First-principles data

Task: estimate the r2SCAN shifted to the HSE06 gap result for O₁₂Sb₃TlZn₄ (space group R3).
Answer: index of refraction at 589 nm for light polarized perpendicular to the c-axis 2.04 and n (E ∥ c, λ = 589 nm) 2.03

Task: estimate the r2SCAN+rVV10 shifted to the HSE06 gap result for BaBr₆In₂Pb (space group R3).
Answer: index of refraction at 589 nm for light polarized perpendicular to the c-axis 2.27 and n (E ∥ c, λ = 589 nm) 2.33

Task: estimate the r2SCAN+U shifted to the HSE06 gap result for C₂FeLi₆NiO₁₄P₂ (space group Pm).
Answer: refractive index at 589 nm for light polarized along b 1.61, refractive index at 589 nm for light polarized at 27° to a 1.68 and refractive index (589 nm, 21° from c) 1.71

Task: estimate the r2SCAN shifted to the HSE06 gap result for AcO₂PPu (space group Cmcm).
Answer: index of refraction for a-polarized light (589 nm) 2.89, refractive index at 589 nm for light polarized along b 2.98 and n (E ∥ c, λ = 589 nm) 3.19

Task: estimate the r2SCAN+U shifted to the HSE06 gap result for MgO₇P₂V (space group P1̄).
Answer: refractive index (589 nm, 23° from c) 1.68, refractive index at 589 nm in a direction 27° from the b axis 1.70 and refractive index at 589 nm for light polarized at 16° to a 1.72

Task: estimate the r2SCAN+rVV10 shifted to the HSE06 gap result for C₆H₈Cl₂N₂O₂Zn (space group Pc).
Answer: refractive index at 589 nm for light polarized at 43° to a 1.59, refractive index at 589 nm for light polarized along b 1.69 and refractive index (589 nm, 30° from c) 1.75

Q: What does r2SCAN+rVV10 shifted to the HSE06 gap give for Rb3NdY2S6 (space group C2/m)?
A: The refractive index at 589 nm normal to the ab plane is 2.17, the index of refraction for a-polarized light (589 nm) is 2.28 and the refractive index at 589 nm for light polarized along b is 2.28.

Task: estimate the r2SCAN shifted to the HSE06 gap result for Br₂HKMg (space group P4/mmm).
Answer: index of refraction at 589 nm for light polarized perpendicular to the c-axis 1.84 and n (E ∥ c, λ = 589 nm) 1.79

Task: estimate the r2SCAN shifted to the HSE06 gap result for Ca₃N₆ThZr₂ (space group C2/m).
Answer: refractive index n for 589 nm light polarised almost normal to the a–b plane 2.97, refractive index at 589 nm for light polarized along b 3.24 and refractive index at 589 nm for light polarized at 4° to a 3.25

Task: estimate the r2SCAN+rVV10 shifted to the HSE06 gap result for AlPo (space group P6₃/mmc).
Answer: index of refraction at 589 nm for light polarized perpendicular to the c-axis 3.63 and n (E ∥ c, λ = 589 nm) 3.23

Q: What does r2SCAN shifted to the HSE06 gap give for Y5As2O10Br (space group C2/m)?
A: The n (E ∥ c, λ = 589 nm) is 2.02, the refractive index at 589 nm for light polarized along b is 2.08 and the RI (589 nm, ⊥ bc plane) is 2.10.

Q: What does r2SCAN+rVV10 shifted to the HSE06 gap give for Gd4OsCl4 (space group C2/c)?
A: The refractive index at 589 nm for light polarized at 13° to a is 3.14, the refractive index at 589 nm for light polarized along b is 3.30 and the refractive index (589 nm, 12° from c) is 3.96.

Q: What does r2SCAN shifted to the HSE06 gap give for Li4P2O7 (space group P21/c)?
A: The refractive index at 589 nm for light polarized along b is 1.53, the refractive index (589 nm, 11° from c) is 1.54 and the refractive index at 589 nm for light polarized at 44° to a is 1.55.

Q: What does r2SCAN+rVV10 shifted to the HSE06 gap give for C₈H₆O₅Zn (space group Pca2₁)?
A: The index of refraction for a-polarized light (589 nm) is 1.62, the refractive index at 589 nm for light polarized along b is 1.78 and the n (E ∥ c, λ = 589 nm) is 1.92.

Task: estimate the r2SCAN+rVV10 shifted to the HSE06 gap result for C₁₆H₁₂N₄O₂S (space group P1̄).
Answer: refractive index at 589 nm in a direction 25° from the b axis 0.00, refractive index at 589 nm for light polarized at 20° to a 1.51 and refractive index n for 589 nm light polarised almost normal to the a–b plane 2.18

Task: estimate the r2SCAN+U shifted to the HSE06 gap result for C₆Ca₃Fe₂MgO₁₈ (space group P1̄).
Answer: n (E ∥ c, λ = 589 nm) 1.58, refractive index at 589 nm in a direction 16° from the b axis 1.78 and refractive index at 589 nm for light polarized at 13° to a 1.79